Simulation summary

formula	space group	system	functional	remark	result
GdCr$_{0.25}$V$_{0.75}$O$_{3}$	Pnma	randomly substituted solid solution	r2SCAN+U	-	alloy mixing energy E$_{mix}$ 1.4 meV atom⁻¹; ΔH$_{mix}$/[x(1 − x)] 0.038 eV per shared site; net magnetic spin moment μ$_{spin}$ 0.95 μB per atom; calculated density 7.44 g/cc; relative excess volume V^E/V$_{Vegard}$ 0.0 %
Sr$_{0.75}$Ba$_{0.25}$Cu$_{2}$O$_{2}$	I4$_{1}$/amd	randomly substituted solid solution	r²SCAN	-	alloy mixing energy E$_{mix}$ 2.6 meV atom⁻¹; ΔH$_{mix}$/[x(1 − x)] 0.069 eV per shared site; calculated density 5.71 g/cc; relative excess volume V^E/V$_{Vegard}$ 0.1 %
Cu$_{1.8}$Ag$_{0.2}$ZnSnS$_{4}$	I$\bar{4}$2m	randomly substituted solid solution	r²SCAN	-	alloy mixing energy E$_{mix}$ 2.8 meV atom⁻¹; ΔH$_{mix}$/[x(1 − x)] 0.124 eV per shared site; calculated density 4.63 g/cc; relative excess volume V^E/V$_{Vegard}$ -0.1 %
ZnSiP$_{0.219}$As$_{1.781}$	I$\bar{4}$2d	randomly substituted solid solution	r²SCAN	-	alloy mixing energy E$_{mix}$ 2.6 meV atom⁻¹; ΔH$_{mix}$/[x(1 − x)] 0.054 eV per shared site; calculated density 4.58 g/cc; relative excess volume V^E/V$_{Vegard}$ 0.0 %
Pb0.233Y0.767Te	Fm-3m	random alloy	r2SCAN+rVV10	The cell didn't keep the structure that is given, since its atoms moved up to 2.3 Å from their sites, the atoms of one kind of site moved 0.50 Å together and it was strained by 5%, so its values are those of a distorted form	alloy mixing energy E$_{mix}$ -23.9 meV atom⁻¹; ΔH$_{mix}$/[x(1 − x)] -0.267 eV per shared site; calculated density 6.38 g/cc; relative excess volume V^E/V$_{Vegard}$ 5.9 %
Au$_{0.5}$Bi$_{1.5}$Se$_{3}$	R$\bar{3}$m	randomly substituted solid solution	r2SCAN+rVV10	-	alloy mixing energy E$_{mix}$ 48.3 meV atom⁻¹; ΔH$_{mix}$/[x(1 − x)] 0.644 eV per shared site; calculated density 7.67 g/cc; relative excess volume V^E/V$_{Vegard}$ 5.2 %
Ti$_{5}$Ge$_{0.75}$Si$_{2.25}$	P6$_{3}$/mcm	randomly substituted solid solution	r²SCAN	-	alloy mixing energy E$_{mix}$ -0.2 meV atom⁻¹; ΔH$_{mix}$/[x(1 − x)] -0.002 eV per shared site; calculated density 4.78 g/cc; relative excess volume V^E/V$_{Vegard}$ 0.0 %
AlN$_{0.031}$As$_{0.969}$	F$\bar{4}$3m	randomly substituted solid solution	r²SCAN	-	alloy mixing energy E$_{mix}$ 29.4 meV atom⁻¹; ΔH$_{mix}$/[x(1 − x)] 1.975 eV per shared site; calculated density 3.72 g/cc; relative excess volume V^E/V$_{Vegard}$ -0.2 %
InLuO$_{3}$	Ia$\bar{3}$	randomly substituted solid solution	r²SCAN	-	alloy mixing energy E$_{mix}$ 24.9 meV atom⁻¹; ΔH$_{mix}$/[x(1 − x)] 0.249 eV per shared site; calculated density 8.29 g/cc; relative excess volume V^E/V$_{Vegard}$ 0.3 %
Rh$_{0.508}$Ir$_{0.492}$	Fm$\bar{3}$m	randomly substituted solid solution	r²SCAN	-	alloy mixing energy E$_{mix}$ -22.9 meV atom⁻¹; ΔH$_{mix}$/[x(1 − x)] -0.092 eV per shared site; calculated density 17.48 g/cc; relative excess volume V^E/V$_{Vegard}$ -0.1 %
BaTi$_{0.75}$Nb$_{0.25}$O$_{3}$	Pm$\bar{3}$m	randomly substituted solid solution	r²SCAN	-	alloy mixing energy E$_{mix}$ -17.2 meV atom⁻¹; ΔH$_{mix}$/[x(1 − x)] -0.460 eV per shared site; net magnetic spin moment μ$_{spin}$ 0.01 μB per atom; calculated density 6.23 g/cc; relative excess volume V^E/V$_{Vegard}$ 0.3 %